Task: estimate the DFT-r2SCAN result for CaYCuSe3 (Cmcm) (remark: elastically unstable).
Answer: theoretical density 5.10 g/cm3

Q: What does DFT-r2SCAN give for KBa2Nb2MoO9 (Cmcm)?
A: The theoretical density is 6.10 g/cm3, the energy relative to the most stable decomposition products is -9 meV per atom and the cohesive energy is 6.15 eV atom⁻¹.

Task: estimate the DFT-r2SCAN result for PbS2 (P42/mnm).
Answer: theoretical density 5.626 g/cm3, average nearest-neighbour interatomic distance 2.628 Å, cell length a 6.381 Å, lattice constant c 3.933 Å and average nearest-neighbor distance at the 3-coordinate S site 2.675 Å

Task: estimate the DFT-r2SCAN result for Ba2Sr6In (Pm).
Answer: theoretical density 3.06 g/cm3